Ba3Hf2MoO9 (C2/m, monoclinic) was studied in r2SCAN+U, where its n-type DOS effective mass equals 1.9 m₀, its effective density of states for electrons at room temperature equals 6.6e+19 cm⁻³, its energy difference from the first conduction band to the next with the same spin equals 0.84 eV, its hole effective mass mh* equals 3.9 m₀, its hole DOS mass mdh equals 4.2 m₀ and its 300 K effective density of valence-band states NV equals 2.2e+20 cm⁻³.

Within r2SCAN+rVV10 shifted to the HSE06 gap, YSbBr6 (C2, monoclinic) is found to have a n(589 nm, E ⊥ ab) of 2.20, a refractive index along the a axis at 589 nm of 2.28 and a refractive index along the b axis at 589 nm of 2.28.

BaSiO3 (P-1, triclinic) was studied in DFT-r2SCAN, where its maximum directional lattice thermal conductivity at room temperature from the Boltzmann transport equation with r2SCAN equals 1.50 W/m·K.

a tetragonal MoO2(001)/cubic Sc2O3(100) stack was studied in r2SCAN+rVV10 (remark: this method failed a lab check: work of separation), where its interface separation energy equals 2.12 J/m².

Within DFT-r2SCAN, La2Pt3AuZn4 (P-4m2, tetragonal) is found to have an occupation n_5d per Au atom of 9.7, an occupied Au 5d band center relative to the Fermi level of -5.05 eV, an occupation n_3d per Zn atom of 10 and an occupied Zn 3d band center relative to the Fermi level of -7.44 eV.

Ta5Nb4Fe (P4/mmm, tetragonal) was studied in DFT-r2SCAN, where its shear modulus equals 50.1 GPa, its elastic modulus (E) equals 138 GPa, its Poisson's ratio equals 0.38, its volumetric mass density equals 12.8 g/cm^3, its bulk modulus of elasticity equals 187 GPa and its universal anisotropy factor AU equals 0.04.

Within DFT-r2SCAN, CuMg2InS4 (I-42m) (at 600 K) is found to have a frequency at 50% cumulative lattice thermal conductivity of 41 cm-1 and a frequency at 90% cumulative lattice thermal conductivity of 120 cm-1.

Within DFT-r2SCAN, Cu3Si (Pmmm, orthorhombic) is found to have a resistivity–mean free path product along the worst axis of 10.0 ×10⁻¹⁶ Ω m².